Compound & Space group & Method & Remark & Result \\
\hline
RbHgF3 & Pnma & r²SCAN+rVV10 & - & net moment per formula unit 0.00 μB \\
Fe$_{2}$CoPtNi$_{4}$ & Pmm2, orthorhombic & PBEsol & another spin order may be lower & magnetic moment 10.30 μB/formula unit \\
Eu2(SO4)F2 & C2/c & r²SCAN+rVV10 & the magnetic order is undecided & M$_{tot}$ 14.00 μB per formula unit \\
Li$_{4}$VO$_{4}$ & Cmcm, orthorhombic & r²SCAN & another spin order may be lower & total spin moment per formula unit 1.00 μB \\
Li$_{3}$Sc$_{5}$O$_{8}$ & R$\bar{3}$m, rhombohedral & r²SCAN & - & net moment 0.00 μB/formula unit \\
PdSbO$_{4}$ & Cmmm, orthorhombic & r²SCAN+rVV10 & - & magnetic moment 0.00 μB/formula unit \\
NiRh$_{3}$Be$_{3}$ & R$\bar{3}$, rhombohedral & r²SCAN & - & magnetic moment 0.83 μB/formula unit \\
Mn$_{2}$Al & I4/mmm, tetragonal & r²SCAN & - & net moment per formula unit 0.00 μB \\
rutile magnesium fluoride & P4$_{2}$/mnm, tetragonal & SCAN & - & magnetic moment per formula unit 0.00 μB \\
Co$_{2}$CuAl & P4/mmm, tetragonal & PBEsol & another spin order may be lower & total spin moment per formula unit 1.25 μB \\
plutonium tribromide & P6$_{3}$/m, hexagonal & BEEF-vdW & another spin order may be lower & total magnetic moment 5.0 μB per formula unit \\
La$_{2}$Rh$_{3}$PdP$_{4}$ & P$\bar{4}$m2, tetragonal & r²SCAN & - & magnetic moment 0.19 μB per formula unit \\
HfMoNi$_{2}$Ge$_{4}$ & P4mm, tetragonal & r²SCAN+rVV10 & another spin order may be lower & M$_{tot}$ 0.91 μB per formula unit \\
chromium(II) chloride & Cmc2$_{1}$, orthorhombic & r²SCAN & not the ground state & net magnetic moment 4.00 μB/formula unit \\
α-Ce$_{3}$Al & - & PBE & - & total magnetic moment 1.38 μB per formula unit \\
NaZr$_{2}$AsTe$_{2}$ & R$\bar{3}$m, rhombohedral & r²SCAN+rVV10 & - & total spin moment 0.00 μB/formula unit \\
MnSnF$_{6}$ & P$\bar{1}$, triclinic & PBEsol+SOC & not the ground state & magnetic moment per formula unit 5.00 μB \\
GaAl$_{3}$O$_{6}$ & R3, rhombohedral & HSE06 & - & net moment 0.00 μB/formula unit \\
Ti3Mn2FeN & F-43m & r²SCAN & the magnetic order is undecided & magnetic moment 0.00 μB/formula unit \\
RbAuBr$_{3}$ & I4/mmm, tetragonal & r²SCAN+rVV10 & - & total spin moment 0.00 μB/formula unit \\
GdCrO3 & Pnma & rMS-RPBEl & not the ground state & magnetic moment 10.0 μB per formula unit \\
CuTiS$_{2}$ & P$\bar{3}$, trigonal & r²SCAN+rVV10 & - & net magnetic moment per f.u. 0.25 Bohr magnetons \\
LiTaWO$_{6}$ & R3, rhombohedral & r²SCAN+rVV10 & - & M$_{tot}$ 0.00 μB per formula unit \\
Fe$_{3}$Ta$_{4}$O$_{13}$ & Cm, monoclinic & PBE+U & another spin order may be lower & net magnetic moment 4.0 μB per formula unit \\
BaTa3GaN & Cmcm & r²SCAN & - & total spin moment 0.00 μB per formula unit \\
Na$_{2}$UTiO$_{6}$ & R3, rhombohedral & r²SCAN & - & total magnetic moment 0.00 μB per formula unit \\
Mn$_{5}$FeAs$_{2}$Se$_{2}$ & P4mm, tetragonal & r²SCAN & the magnetic order is undecided & total spin moment per formula unit 1.29 μB \\
Cs$_{2}$Sn$_{2}$O$_{3}$ & R$\bar{3}$m, rhombohedral & PBE & - & net moment 0.00 μB/formula unit \\
BeZnGe$_{2}$As$_{4}$ & I$\bar{4}$2m, tetragonal & r²SCAN & - & magnetic moment 0.00 μB per formula unit \\
CdSb$_{2}$ & I4$_{1}$22, tetragonal & r²SCAN+rVV10 & - & total magnetic moment 0.00 μB per formula unit \\
ZnBe$_{2}$N$_{2}$ & R$\bar{3}$m, rhombohedral & PBEsol & - & net moment 0.00 μB/formula unit \\
Ti$_{4}$GeN$_{2}$ & Cmcm, orthorhombic & r²SCAN & - & net magnetic moment 0.00 μB/formula unit \\